Simulation summary

According to r²SCAN, Y₃Ni (space group Pnma) has a plasma frequency of 1.57 eV, a rms Fermi velocity of 1.60 ×10⁵ m/s, a resistivity times mean free path of 35.4 ×10⁻¹⁶ Ω m², a lowest plasma frequency of 1.48 eV, a highest plasma frequency of 1.67 eV and a resistivity times mean free path along best axis of 31.1 ×10⁻¹⁶ Ω m². At the SCC-DFTB+LJ (tight binding) level, C₇H₉N (space group C2/c) shows a theoretical smallest direct gap of 4.439 eV. At the GGA-PBEsol level, Fe2PtPdNi2 (space group P4/mmm) shows a volume of 12.4 Å³/atom. At the r²SCAN+U level, Na2Li3CoO4 (space group Pnnm) shows an energy above hull of 0.0 meV/atom and a density of 3.01 g/cm³. At the r²SCAN level, TlBa₂LaO₅ (space group Cmc2₁) shows a hole mass (along a) of 1.9 m_e, a hole mass (along c) of 3.9 m_e and a hole mass (along b) of 26 m_e. At the r²SCAN level, the point defect Clᵢ in a-Al₃NO₃ (mean over sites, Fermi level at the valence band's top, against Cl2 molecules) (remark: the same calculation in HSE06 failed its lab check in oxides; a learned potential made the glass) shows a formation energy (charge +1) of 0.59 eV, a formation energy (charge 0) of 1.44 eV and a formation energy (charge -1) of 2.07 eV. At the r²SCAN level, the BaZn₂Sn₂ (103) surface (space group I4/mmm) (remark: on (103), C next to Ba, H to Ba and Sn) shows a barrier to splitting gaseous CH4 in r2SCAN of 1.872 eV, a barrier to splitting adsorbed CH4 in r2SCAN of 2.02 eV and a transition-state energy for splitting CH4 in r2SCAN of 1.87 eV. At the r²SCAN+U level, CrSb(SeO₃)₄ (space group P2₁/c) shows an energy above hull of 0.0 meV/atom, a density of 4.36 g/cm³ and a formation energy with spin-orbit coupling of -1.232 eV/atom. At the MVS level, the CuZnAs (0001) surface (space group P3̄m1) (7.2 Å film) shows a density of states within about 0.2 eV of the Fermi level of 0.429 states/eV per atom. At the r²SCAN level, La₃Au₄Zn₂ (space group Amm2) shows an absorption of a small sphere in water (400 to 700 nm) of 23 μm²/μm³ and an absorption of a small sphere in water (700 to 1350 nm) of 5.5 μm²/μm³. At the r²SCAN level, ScTiN₂ (space group I4₁/amd) shows a bulk modulus of 252 GPa. According to DSH, SrCaZrPbO6 (space group R3) has a theoretical band gap of 5.04 eV. At the GGA-PBEsol level, In2GaAlN4 (space group P3m1) shows a density of 6.032 g/cm³, a mean distance to the nearest neighbour of 1.989 Å, a lattice constant a of 3.333 Å, a lattice constant c of 10.94 Å and a mean distance from the N site to its 4 nearest neighbours of 2.048 Å. At the r²SCAN+rVV10 level, ReO₃Cl (space group P2₁/c) shows a quadrupole coupling size (Cl) of 34.0 MHz and a highest NQR line (Cl) of 17.0 MHz. According to r²SCAN, Zr₄CP₂N (space group P3̄m1) has a theoretical band gap of 0.00 eV. According to r²SCAN+U, BaLaCrO₄ (space group I4mm) (at 300 K) has a lattice thermal conductivity within one 100 nm grain (a) of 3.0 W/(m K), a lattice thermal conductivity within one 100 nm grain (b) of 3.0 W/(m K) and a lattice thermal conductivity within one 100 nm grain (c) of 2.2 W/(m K). According to r²SCAN, Sc2PdGa9 (space group P4/mmm) has an absorption of a small sphere in water (400 to 700 nm) of 9.6 μm²/μm³ and an absorption of a small sphere in water (700 to 1350 nm) of 2.7 μm²/μm³. According to SevenNet-0 (machine-learned potential), the BaAgF₆ (112̄0) surface (space group R3̄m) (7.5 Å film) has a surface energy of 0.10 J/m2. According to r²SCANh, of the electrons alone, at long wavelengths, ordered Ga₀.₅Al₁.₅O₃ (space group R3̄) has a birefringence of 0.014 and a refractive index of 1.787. At the r²SCAN+U level, NiNb₃(PO₄)₆ (space group P1) shows an elastic constant (C11) of 117 GPa, an elastic constant (C12) of 13.4 GPa, an elastic constant (C13) of 38.5 GPa, an elastic constant (C22) of 127 GPa, an elastic constant (C23) of 42.5 GPa and an elastic constant (C33) of 73.7 GPa. According to vdW-DF-cx, C₁₄H₁₄N₄O₄ (space group P1̄) (+4.5% biaxial strain in the (100) plane, other dimensions held) has a theoretical band gap of 1.57 eV. According to r²SCAN, ordered CuIn₀.₅Al₀.₅Se₀.₅S₁.₅ (space group P1) has an electron Frohlich coupling of 0.292, an electron polaron binding of 11 meV, an electron polaron mass of 0.19 m_e, a hole Frohlich coupling of 0.719, a hole polaron binding of 26 meV and a mean longitudinal polar phonon of 36 meV. At the r²SCAN level, In2AlGaS4 (space group I-42m) shows a lowest optical phonon at the zone centre (negative if imaginary) of 52.44 cm⁻¹. At the r²SCAN with spin–orbit coupling level, electrons in Bi₂MgSe₄ (space group R3̄m) (remark: The undoped crystal's own electrons and holes change the coefficient by 10 μV/K or more up to 10¹⁸ per cm³ at 600 K and up to 10¹⁹ at 900 K, and the second set's often at heavier doping and lower temperature too. Those values hang on the gap, and on giving electrons and holes the same relaxation time. r2SCAN usually makes a gap too narrow. HSE06 gives these bands a gap of 0.51 eV) shows a Seebeck coefficient at 600 K (doping 1e+18 per cm³) of -345 μV/K, a Seebeck coefficient at 600 K (doping 1e+19 per cm³) of -210 μV/K and a Seebeck coefficient at 600 K (doping 1e+20 per cm³) of -77 μV/K.